r2SCAN meta-GGA gives Zn₂TaN₃ (space group Cmc2₁, No. 36) (remark: signs depend on the cell's orientation) a SHG coefficient d33 of 22.8 pm/V, a SHG coefficient d31 of -9.75 pm/V and a SHG coefficient d32 of -8.54 pm/V.
r2SCAN meta-GGA gives β-LaSc₃(BO₃)₄ (remark: signs depend on the cell's orientation) a SHG coefficient d11 of -2.34 pm/V.
r2SCAN meta-GGA gives Bi3NbO7 (space group C2221) (remark: signs depend on the cell's orientation) a SHG coefficient d14 of -0.25 pm/V.
r2SCAN meta-GGA gives ZnSe (space group R3m, No. 160) (remark: signs depend on the cell's orientation) a SHG coefficient d33 of 25.1 pm/V, a SHG coefficient d31 of -10.5 pm/V and a SHG coefficient d22 of 3.68 pm/V.
r2SCAN meta-GGA predicts that LiBaAs (space group P6̄m2, No. 187) (remark: signs depend on the cell's orientation) has a SHG coefficient d22 of 46.0 pm/V.
r2SCAN meta-GGA gives SnSe2 (space group I-42d) (remark: signs depend on the cell's orientation) a SHG coefficient d14 of 72.0 pm/V.
r2SCAN meta-GGA gives Ca4OCl6 (space group P63mc) (remark: signs depend on the cell's orientation) a SHG coefficient d31 of 0.15 pm/V and a SHG coefficient d33 of -0.14 pm/V.
r2SCAN meta-GGA predicts that Cu₂CdSiS₄ (space group Pmn2₁, No. 31) (remark: signs depend on the cell's orientation) has a SHG coefficient d33 of 6.72 pm/V, a SHG coefficient d32 of 0.63 pm/V and a SHG coefficient d31 of -0.10 pm/V.
r2SCAN meta-GGA predicts that Li3AlF6 (space group Pna21) (remark: signs depend on the cell's orientation) has a SHG coefficient d32 of 0.01 pm/V, a SHG coefficient d31 of 0.00 pm/V and a SHG coefficient d33 of 0.00 pm/V.
r2SCAN meta-GGA gives NaTb(SO₄)₂·H₂O (space group P3₁21, No. 152) (remark: signs depend on the cell's orientation) a SHG coefficient d11 of 0.01 pm/V.
r2SCAN meta-GGA gives BaAu2SnSe3S (space group P1) (remark: signs depend on the cell's orientation) a SHG coefficient d13 of -5.44 pm/V, a SHG coefficient d33 of 4.31 pm/V, a SHG coefficient d14 of 3.76 pm/V and a SHG coefficient d32 of -0.15 pm/V.
r2SCAN meta-GGA gives benitoite-type KCaP₃O₉ (remark: signs depend on the cell's orientation) a SHG coefficient d22 of 0.04 pm/V.
r2SCAN meta-GGA gives α-quartz SiO₂ (remark: signs depend on the cell's orientation) a SHG coefficient d11 of 0.34 pm/V.
r2SCAN meta-GGA gives Ca₄AsNSe (space group I4mm, No. 107) (remark: signs depend on the cell's orientation) a SHG coefficient d31 of -3.26 pm/V and a SHG coefficient d33 of 0.50 pm/V.
r2SCAN meta-GGA gives AgAlS₂ (space group Pna2₁, No. 33) (remark: signs depend on the cell's orientation) a SHG coefficient d33 of -4.59 pm/V, a SHG coefficient d32 of 1.76 pm/V and a SHG coefficient d31 of 1.29 pm/V.
r2SCAN meta-GGA predicts that CdBeS2 (space group Pna21) (remark: signs depend on the cell's orientation) has a SHG coefficient d33 of -11.7 pm/V, a SHG coefficient d32 of 5.89 pm/V and a SHG coefficient d31 of 2.95 pm/V.